Task: estimate the HSE06 with spin–orbit coupling result for holes in W2MoSe4S2 (P3m1).
Answer: thermopower at 600 K for a doping level of 1e+18 cm⁻³ 499 μV K⁻¹, thermopower at 600 K for a doping level of 1e+19 cm⁻³ 303 μV K⁻¹, thermopower at 600 K for a doping level of 1e+20 cm⁻³ 130 μV K⁻¹ and thermopower at 600 K for a doping level of 1e+21 cm⁻³ 59 μV K⁻¹